Simulation summary

* I1 Te1 Tl3 (C2/m, No. 12): LDA wavenumber of the lowest-lying optical phonon at the Brillouin zone centre (negative if imaginary) 17.34 cm^-1
* Au3 In2 Sc2 (R-3m, No. 166): MACE-MPA-0 (machine-learned potential) wavenumber of the lowest-lying optical phonon at the Brillouin zone centre (negative if imaginary) 45.12 cm^-1
* Al4 Pt2 Ru1 (R-3m, No. 166), uniaxial ε_[0001] = +2%, ε_⊥ = 0: PBEsol wavenumber of the lowest-lying optical phonon at the Brillouin zone centre (negative if imaginary) 91.27 cm^-1
* B6 Ga1 In2 (R-3m, No. 166): LDA wavenumber of the lowest-lying optical phonon at the Brillouin zone centre (negative if imaginary) -47.51 cm^-1
* Ag2 Cd1 S4 Ti1 (I-4, No. 82): MACE-MPA-0 (machine-learned potential) wavenumber of the lowest-lying optical phonon at the Brillouin zone centre (negative if imaginary) 43.65 cm^-1
* Pd7 V1 (I4/mmm, No. 139), +2% [110] uniaxial strain: MEAM (force field) wavenumber of the lowest-lying optical phonon at the Brillouin zone centre (negative if imaginary) 100.8 cm^-1
* Al1 Mg5 Pd1 (P4/mmm, No. 123): HSE06 wavenumber of the lowest-lying optical phonon at the Brillouin zone centre (negative if imaginary) 119.8 cm^-1
* ZnSiAs2 (R3m), +2% biaxial strain in the (11-20) plane, other dimensions held: r²SCAN wavenumber of the lowest-lying optical phonon at the Brillouin zone centre (negative if imaginary) 69.43 cm^-1
* beta-cristobalite SiO2 (I-42d, No. 122), [110], [001] shear strain component = +2.4%: r²SCAN wavenumber of the lowest-lying optical phonon at the Brillouin zone centre (negative if imaginary) 135.2 cm^-1, average lattice thermal conductivity at 300 K 11.06 W/mK; vs observed: unstrained SiO2 (amorphous, fused silica (transparent)): thermal conductivity = 1.38 W/(m K)
* Mg3 S1 Te2 (Cc, No. 9), under biaxial strain of +1.5% in the (001) plane, other dimensions fixed: r²SCAN wavenumber of the lowest-lying optical phonon at the Brillouin zone centre (negative if imaginary) 49.93 cm^-1, mean electronic dielectric constant ε_∞ 4.685, isotropically averaged refractive index n(λ → ∞) 2.164
* O (Cmcm, No. 63), at a pressure of 3 GPa: r2SCAN+D3(BJ) wavenumber of the lowest-lying optical phonon at the Brillouin zone centre (negative if imaginary) 135.9 cm^-1
* AsTeCl (P63mc): rev-vdW-DF2 wavenumber of the lowest-lying optical phonon at the Brillouin zone centre (negative if imaginary) 24.74 cm^-1, c-axis lattice thermal conductivity at 300 K 0.976 W/mK
* Hf2 O6 Pb1 Sr1 (Imm2, No. 44): PBEsol wavenumber of the lowest-lying optical phonon at the Brillouin zone centre (negative if imaginary) 39.37 cm^-1, threshold energy for strong absorption (10 per micrometer) 3.873 eV, power reflection coefficient at 589 nm 17.96 %, index of refraction at 589 nm 2.471, extinction coefficient κ (λ = 589 nm) 0.000, index of refraction at 193 nm 2.251
* CuAu-I-type MnPd: optB88-vdW (remark: not the ground state) wavenumber of the lowest-lying optical phonon at the Brillouin zone centre (negative if imaginary) 187.8 cm^-1
* Lu2 Ni3 Ru1 (R-3m, No. 166), under biaxial strain of -3.6% in the (10-10) plane, other dimensions fixed: PBEsol wavenumber of the lowest-lying optical phonon at the Brillouin zone centre (negative if imaginary) 117.0 cm^-1
* C6 Ge5 Pb3 (Cm, No. 8): PBEsol wavenumber of the lowest-lying optical phonon at the Brillouin zone centre (negative if imaginary) 12.34 cm^-1
* As3 Au4 Ba2 Ca2 P1 (Cm, No. 8), at a pressure of 2 GPa: r²SCAN wavenumber of the lowest-lying optical phonon at the Brillouin zone centre (negative if imaginary) 51.77 cm^-1
* B2 TiCo (Pm-3m), +1% biaxial strain in the (110) plane: PBEsol wavenumber of the lowest-lying optical phonon at the Brillouin zone centre (negative if imaginary) 226.5 cm^-1
* Cd2Ag3 (Immm), -4.5% uniaxial strain along [001], other dimensions held: PBEsol wavenumber of the lowest-lying optical phonon at the Brillouin zone centre (negative if imaginary) 57.81 cm^-1
* Co2 Cu1 Hf1 (P4/mmm, No. 123): MACE-MPA-0 (machine-learned potential) wavenumber of the lowest-lying optical phonon at the Brillouin zone centre (negative if imaginary) 138.3 cm^-1
* O8 Ta2 W1 (Cm, No. 8), under biaxial strain of +2.25% in the (001) plane, other dimensions fixed: SevenNet-0 (machine-learned potential) wavenumber of the lowest-lying optical phonon at the Brillouin zone centre (negative if imaginary) -201.2 cm^-1
* Ba3 Bi2 Na3 P1 (P-62m, No. 189): MACE-MPA-0 (machine-learned potential) wavenumber of the lowest-lying optical phonon at the Brillouin zone centre (negative if imaginary) 64.92 cm^-1
* Mg1 Se3 Te1 Zn3 (Amm2, No. 38), (001) biaxial strain, ε = +3%: r²SCAN wavenumber of the lowest-lying optical phonon at the Brillouin zone centre (negative if imaginary) 50.88 cm^-1, mean electronic dielectric constant ε_∞ 6.210, isotropically averaged refractive index n(λ → ∞) 2.492
* chalcopyrite CdSiAs2 (I-42d), +3% shear strain between [110] and [001]: B3LYP+SOC wavenumber of the lowest-lying optical phonon at the Brillouin zone centre (negative if imaginary) 56.15 cm^-1
* Ag1 Cu1 Hg1 Sn1 Te4 (I-4, No. 82), at a pressure of 2 GPa: PET-OMAD-S (machine-learned potential) wavenumber of the lowest-lying optical phonon at the Brillouin zone centre (negative if imaginary) 18.18 cm^-1
* As1 Ga1 In5 P1 Sb4 (Cm, No. 8), -0.5% [100] uniaxial strain: r²SCAN wavenumber of the lowest-lying optical phonon at the Brillouin zone centre (negative if imaginary) 34.29 cm^-1
* Ag1 Au3 Ta4 Zr4 (I4mm, No. 107): EAM (force field) (remark: doubtful: it relaxed to a cell whose proportions differ from the given one's by over 8%) wavenumber of the lowest-lying optical phonon at the Brillouin zone centre (negative if imaginary) 44.68 cm^-1
* In5 P1 Sb4 (R3m, No. 160), (0001) biaxial strain, ε = -3%: MACE-MPA-0 (machine-learned potential) wavenumber of the lowest-lying optical phonon at the Brillouin zone centre (negative if imaginary) 23.02 cm^-1
* C4 Mo2 Si1 Zr1 (P3m1, No. 156): r²SCAN wavenumber of the lowest-lying optical phonon at the Brillouin zone centre (negative if imaginary) 84.97 cm^-1
* Co2 Mg1 Sc3 (P4/mmm, No. 123): PBEsol wavenumber of the lowest-lying optical phonon at the Brillouin zone centre (negative if imaginary) 93.50 cm^-1
* YScTi (I4mm): SevenNet-l3i5 (machine-learned potential) wavenumber of the lowest-lying optical phonon at the Brillouin zone centre (negative if imaginary) 104.8 cm^-1
* Sn1 Ti3 (Pm-3n, No. 223): HSE06 wavenumber of the lowest-lying optical phonon at the Brillouin zone centre (negative if imaginary) 79.86 cm^-1